DFT results

B3PW91 gives hexagonal yttrium sesquioxide (space group P-3m1, trigonal) (under uniaxial strain of -3% in the [11-20] direction, other dimensions fixed) a theoretical band gap of 6.2 eV. In experiments on unstrained Y2O3 (Ia-3), the band gap is 5.7 eV. DFT-HSE06 gives polonium(IV) oxide (PoO2) (space group Fm-3m, cubic) a theoretical band gap of 2.6 eV. DFT-r2SCAN gives Sr2Zn3O5 (space group Immm, orthorhombic) a theoretical band gap of 1.0 eV. DFT-HSE06 gives AgAlO2 (space group I-42d) a theoretical band gap of 2.3 eV. When AgAlO2 (β, cristobalite type) is measured, the band gap is 2.95 eV. DFT-HSE06 predicts that Y2W2O9 (space group P21/c) has a theoretical band gap of 4.7 eV. DFT-HSE06 gives Mg4PdPtSi2 (space group P-6m2, hexagonal) a theoretical band gap of 0.0 eV. DFT-HSE06 predicts that sodium aluminum dioxide (NaAlO2) (space group Pna2_1, orthorhombic) has a theoretical band gap of 5.7 eV. DFT-HSE06 gives K3CuIn4Se8 (space group P2_1, monoclinic) a theoretical band gap of 2.4 eV. r2SCAN+D4+SOC predicts that BeMgCd2Te4 (space group Cm) has a theoretical band gap of 1.7 eV. SOGGA11-X predicts that Sr2HfPtO6 (space group C2/m, monoclinic) has a theoretical band gap of 5.8 eV. DFT-HSE06 predicts that NaLiRuCl6 (space group P-31c, trigonal) has a theoretical band gap of 1.7 eV. DFT-HSE06 predicts that TaAsP (space group P2/c, monoclinic) (ε_[010] = +1.6%, uniaxial) has a theoretical band gap of 0.0 eV.